{"compound": "Na2TiCl6", "space_group": "P-3m1", "method": "r2SCAN+U+rVV10", "magnetic moment [μB/formula unit]": 0.00}
{"compound": "C10H12Br8MnN6", "space_group": "P-1", "method": "r2SCAN+rVV10", "magnetic moment [μB/formula unit]": 0.00}
{"compound": "vanadium(III) oxide chloride", "space_group": "Pmmn, orthorhombic", "method": "PBE0", "remark": "in its own antiferromagnetic order", "magnetic moment [μB/formula unit]": 0.00}
{"compound": "SrNiAl2", "space_group": "Cmcm, orthorhombic", "method": "DFT-r2SCAN", "magnetic moment [μB/formula unit]": 0.00}
{"compound": "CuAsTe", "space_group": "Pbcn, orthorhombic", "method": "DFT-r2SCAN", "magnetic moment [μB/formula unit]": 0.00}
{"compound": "mullite-type Bi2Fe2Al2O9", "method": "DFT-r2SCAN", "magnetic moment [μB/formula unit]": 0.00}
{"compound": "HgTl2", "space_group": "I4/mmm, tetragonal", "method": "DFT-r2SCAN", "magnetic moment [μB/formula unit]": 0.00}
{"compound": "Cu2BiF8", "space_group": "C2/m, monoclinic", "method": "optB88-vdW", "magnetic moment [μB/formula unit]": 0.00}
{"compound": "BaTh3ON4", "space_group": "R3m, rhombohedral", "method": "DFT-r2SCAN", "magnetic moment [μB/formula unit]": 0.00}
{"compound": "Th2O2SeS", "space_group": "P4/nmm", "method": "DFT-r2SCAN", "magnetic moment [μB/formula unit]": 0.00}
{"compound": "VO2", "space_group": "Imma", "method": "MS2", "remark": "another spin order may be lower", "magnetic moment [μB/formula unit]": 1.00}
{"compound": "Y7GaTa24N48", "space_group": "Cm, monoclinic", "method": "r2SCANh", "magnetic moment [μB/formula unit]": 0.00}
{"compound": "CaRh3Ga2", "space_group": "P6/mmm", "method": "DFT-r2SCAN", "magnetic moment [μB/formula unit]": 0.00}
{"compound": "MnTe2", "space_group": "Pa-3", "method": "DFT-PBEsol", "remark": "other calculations of this phase find no net moment", "magnetic moment [μB/formula unit]": 1.07}
{"compound": "Nb2BAs", "space_group": "P63/mmc, hexagonal", "method": "DFT-PBEsol", "magnetic moment [μB/formula unit]": 0.00}
{"compound": "Hg2SnSe4", "space_group": "I-4", "method": "DFT-r2SCAN", "magnetic moment [μB/formula unit]": 0.00}
{"compound": "rhombohedral caesium germanium chloride", "method": "r2SCAN+rVV10", "magnetic moment [μB/formula unit]": 0.00}
{"compound": "RhAsS", "space_group": "P213, cubic", "method": "DFT-r2SCAN", "magnetic moment [μB/formula unit]": 0.00}
{"compound": "HfZn", "space_group": "Pm-3m, cubic", "method": "DFT-r2SCAN", "magnetic moment [μB/formula unit]": 0.00}
{"compound": "rubidium hexafluoroantimonate", "space_group": "Cmcm, orthorhombic", "method": "DFT-PBE", "magnetic moment [μB/formula unit]": 0.00}
{"compound": "NiVO4", "space_group": "C2/c", "method": "DFT-r2SCAN", "magnetic moment [μB/formula unit]": 0.00}
{"compound": "WCrAs4", "space_group": "C2/m", "method": "DFT-r2SCAN", "magnetic moment [μB/formula unit]": 0.00}
{"compound": "UCoIrAlSi", "space_group": "P4/nmm, tetragonal", "method": "DFT-r2SCAN", "magnetic moment [μB/formula unit]": 0.00}
{"compound": "ScGaO2", "space_group": "P21/m, monoclinic", "method": "DFT-r2SCAN", "magnetic moment [μB/formula unit]": 0.00}